BaMgCu2P2 (space group P-3m1); GGA-PBEsol; volume of the unit cell 108.9 Å³; number of formula units Z 1
zinc-blende boron monophosphide (space group F-43m, No. 216); GGA-PBE; volume of the unit cell 93.98 Å³; number of formula units Z 4
Nb2Ni2GeSi (space group P4mm, No. 99); MACE-MPA-0 (machine-learned potential); volume of the unit cell 85.10 Å³; number of formula units Z 1
Ba2Ca2GaSn (space group P-1, No. 2); r²SCAN; volume of the unit cell (12 atoms) 455.1 Å³; volume per atom 37.93 Å³
FeIrSbO6 (space group P-421m, No. 113); r²SCAN; volume of the unit cell (18 atoms) 196.7 Å³
RbMn7O12 (space group Im-3, No. 204); PBE+U; volume of the unit cell (40 atoms) 425.6 Å³; volume per atom 10.64 Å³
Pd3Te2 (space group I4132, No. 214); r²SCAN; volume of the unit cell 868.4 Å³; number of atoms in the cell 40
calcite CaCO3 (space group R-3c); PET-OMAD-S (machine-learned potential); volume of the unit cell (hexagonal axes) 364.4 Å³; number of formula units Z 6
HfCoCuSi2 (space group I-4m2, No. 119); r²SCAN; volume of the unit cell (Z = 2) 135.3 Å³
Al3BSb4 (space group Pmm2, No. 25); SCAN; volume of the unit cell (Z = 1) 210.7 Å³
Sc2S3 (discandium trisulfide) (space group P-3m1, No. 164); rVV10; volume of the unit cell (5 atoms) 109.1 Å³
EuAuZn2Ge (space group I4mm, No. 107); GGA-PBEsol; volume of the unit cell (10 atoms) 192.1 Å³
ordered Ga0.5Al0.5P0.5Sb0.5 (space group P3m1, No. 156); MACE-MPA-0 (machine-learned potential); volume of the unit cell (4 atoms) 101.7 Å³
Sc3Zn4Ge2 (space group P-62m, No. 189); r²SCAN; volume of the unit cell 151.7 Å³; number of atoms in the cell 9; volume per atom 16.86 Å³
Cu (space group Cmcm); MACE-MPA-0 (machine-learned potential); volume of the unit cell (4 atoms) 50.55 Å³
WPbO4 (space group Pnna, No. 52); MACE-MPA-0 (machine-learned potential); volume of the unit cell (24 atoms) 359.1 Å³; volume per atom 14.96 Å³